First-principles data

| compound | space group | method | remark | kinetic barrier to dissociative adsorption of H$_2$ gas with the r2SCAN meta-GGA [eV] | r²SCAN transition state energy for dissociative chemisorption of H$_2$ [eV] | H$_2$ dissociated-state energy with the fragments next to each other (r2SCAN meta-GGA) [eV] |
|---|---|---|---|---|---|---|
| Mn$_3$NiCu$_2$O$_8$ (100) surface | P4$_3$32 | DFT (r2SCAN) | on (100), next to Mn and O | 0.59 | 0.59 | -0.32 |